First-principles data

At the r2SCANh level, Ag$_8$PbMg$_{16}$ZnGa$_6$S$_{32}$ in P$\bar{4}$2m shows a volume of the conventional unit cell (64 atoms) of 1430 Å³ and a volume per atom of 22.34 Å³.

At the MACE-MPA-0 (machine-learned potential) level, SnSiO4 in R3m (remark: doubtful: the cells may differ in a second way, such as a distortion that only some of them made, so their differences needn't come from the stated change) shows a volume of the conventional unit cell (hexagonal axes) of 1369 Å³ and a number of formula units Z of 12.

At the r²SCAN level, BeH$_2$ (beryllium hydride) in I$\bar{4}$3m shows a volume of the conventional unit cell (Z = 12) of 363.6 Å³.

At the r2SCAN+rVV10 level, RbNaTa2O6 in Fm-3m shows a volume of the conventional unit cell of 505.6 Å³ and a number of formula units Z of 4.

According to GGA-PBE, CoBC$_{12}$P in Ima2 has a volume of the conventional unit cell (60 atoms) of 451.8 Å³.

According to GGA-PBE, w-BN in P63mc has a volume of the conventional unit cell (4 atoms) of 23.88 Å³.

According to PET-MAD-S 1.6 (machine-learned potential), SrSn$_2$Sb$_2$ in P$\bar{3}$m1 has a volume of the conventional unit cell (Z = 1) of 168.3 Å³.

According to r²SCAN, Al$_5$Ga$_3$As$_8$ in Pmm2 has a volume of the conventional unit cell of 365.3 Å³ and a number of formula units Z of 1.

According to HSEsol, ZnB12O14(OH)10 in P21/c has a volume of the conventional unit cell of 823.4 Å³ and a number of atoms in the cell of 94.

According to MS-PBEl, Ta$_2$NbSi$_2$ in P4/mbm has a volume of the conventional unit cell of 156.7 Å³ and a number of formula units Z of 2.

According to GGA-PBEsol, Nb2RuCu in P4/mmm has a volume of the conventional unit cell of 60.52 Å³ and a number of formula units Z of 1.

At the RPBE level, hcp holmium in P6$_3$/mmc shows a volume of the conventional unit cell (2 atoms) of 65.62 Å³.

At the r²SCAN level, Ba2CaPbF8 in I4/mmm shows a volume of the conventional unit cell (Z = 2) of 419.3 Å³ and a volume per atom of 17.47 Å³.

At the GGA-PBE level, YGaO$_3$ in R$\bar{3}$c shows a volume of the conventional unit cell (hexagonal axes, 30 atoms) of 344.6 Å³ and a volume per atom of 11.49 Å³.

At the GGA-PBEsol level, YNiAl$_3$ in Pnma shows a volume of the conventional unit cell of 342.6 Å³, a number of atoms in the cell of 20 and a volume per atom of 17.13 Å³.

According to r²SCAN, LaCu2Sn2 in P4/nmm has a volume of the conventional unit cell of 214.7 Å³ and a number of atoms in the cell of 10.

According to GGA-PBEsol, CuAuSn$_8$ in C222 has a volume of the conventional unit cell of 482.1 Å³ and a number of formula units Z of 2.

According to GGA-PBE, Ag4Zr3O8 in R-3m has a volume of the conventional unit cell (hexagonal axes, 45 atoms) of 707.9 Å³.

According to r²SCAN, GaB$_5$P$_6$ in P31m has a volume of the conventional unit cell (Z = 1) of 154.8 Å³.

According to GGA-PBE, ordered InSb$_{0.75}$As$_{0.25}$ in P$\bar{4}$3m has a volume of the conventional unit cell of 278.1 Å³ and a number of atoms in the cell of 8.

According to PBE+D3(BJ), ordered SnS$_{1.25}$Se$_{0.75}$ in P3m1 has a volume of the conventional unit cell of 283.6 Å³ and a number of atoms in the cell of 12.

According to GGA-PBEsol, Cs$_2$HfClBr$_5$ in I4mm has a volume of the conventional unit cell of 618.2 Å³ and a number of atoms in the cell of 18.

At the r²SCAN level, LaYGa$_2$O$_6$ in I4$_1$/a shows a volume of the conventional unit cell (Z = 16) of 2083 Å³.

At the GGA-PBE level, CaCdC$_2$O$_6$ in R$\bar{3}$ shows a volume of the conventional unit cell (hexagonal axes, Z = 3) of 370.1 Å³ and a volume per atom of 12.34 Å³.

At the PBE+D3 level, Na$_3$Li$_5$Se$_4$ in P$\bar{4}$3m shows a volume of the conventional unit cell of 247.9 Å³ and a number of formula units Z of 1.

At the HSE level, SrPb$_2$ in P$\bar{3}$m1 shows a volume of the conventional unit cell (Z = 1) of 105.4 Å³ and a volume per atom of 35.13 Å³.

According to r2SCAN+rVV10, ordered K$_{1.5}$Na$_{0.5}$BeF$_4$ in P$\bar{3}$m1 has a volume of the conventional unit cell (14 atoms) of 187.6 Å³.

According to GGA-PBEsol, BaScS$_2$F in P4/mmm has a volume of the conventional unit cell of 104.9 Å³ and a number of formula units Z of 1.

At the r²SCAN level, MgZnSi2P4 in I-4 shows a volume of the conventional unit cell of 318.4 Å³ and a number of formula units Z of 2.

According to r²SCAN, MgZn$_2$S$_2$Se in Imm2 has a volume of the conventional unit cell (Z = 2) of 259.5 Å³.

According to MACE-MPA-0 (machine-learned potential), NbMnPd$_6$ in P4/mmm has a volume of the conventional unit cell (8 atoms) of 124.2 Å³.

According to r2SCAN+U, perovskite rubidium manganese fluoride has a volume of the conventional unit cell (5 atoms) of 76.45 Å³.